Computed values

monoclinic GeZrSnO<sub>6</sub> (#8)
functional: r²SCAN
unit-cell volume (Z = 2): 219.1 Å³

Heusler Pd<sub>2</sub>HfSn
functional: r²SCAN
volume of the unit cell: 281.8 Å³
number of formula units Z: 4

PbMgTa2N4 (I-4m2)
functional: PET-OMat-S (machine-learned potential)
cell volume V (16 atoms): 193.0 Å³

tetragonal GeSc<sub>2</sub>Te<sub>2</sub>S<sub>2</sub> (#119)
functional: MACE-MPA-0 (machine-learned potential)
cell volume: 351.7 Å³
number of atoms in the cell: 14